{"formula": "Mo6Ta5Zr", "sg": "Immm, no. 71", "xc": "DFT (r2SCAN)", "states at Fermi level with spin-orbit coupling [per eV per atom]": 0.80}
{"formula": "PtPdY2", "sg": "Pmn21, no. 31", "xc": "DFT (r2SCAN)", "states at Fermi level with spin-orbit coupling [per eV per atom]": 0.59}
{"formula": "AgPd6Ta", "sg": "P4/mmm, no. 123", "xc": "DFT (r2SCAN)", "states at Fermi level with spin-orbit coupling [per eV per atom]": 0.59}
{"formula": "PtCoBa2N", "sg": "P4/mmm, no. 123", "xc": "DFT (r2SCAN)", "states at Fermi level with spin-orbit coupling [per eV per atom]": 0.22}